Simulation summary

| Formula | Space group | Theory | Result |
|---|---|---|---|
| monoclinic CoAg$_{3}$Au$_{2}$Sn$_{8}$ | Pm, #6 | PET-OMat-S (machine-learned potential) | unit cell volume (Z = 1) 330.6 Å³ |
| Zn2MgAl2 | I4/mmm | DFT (LDA) | cell volume V 170.5 Å³; number of formula units Z 2 |
| orthorhombic Ta$_{2}$Au | Fmmm, #69 | DFT-r2SCAN | unit cell volume (Z = 4) 210.7 Å³ |
| rhombohedral SbAlF$_{6}$ | R-3, #148 | PET-OMat-S (machine-learned potential) | volume of the unit cell (hexagonal axes, Z = 3) 360.7 Å³ |
| orthorhombic Sc$_{4}$SnSe$_{3}$ | Cmmm, #65 | DFT-PBEsol | unit cell volume (16 atoms) 333.9 Å³ |
| In2GaAl2As5 | Imm2 | DFT-PBEsol | volume of the conventional unit cell 496.5 Å³; number of formula units Z 2 |
| orthorhombic Cu$_{3}$SbSe$_{3}$ | Pnma, #62 | LAK | cell volume V 631.4 Å³; number of atoms in the cell 28 |
| trigonal SnPBr | P3m1, #156 | rVV10 | unit cell volume 82.81 Å³; number of atoms in the cell 3 |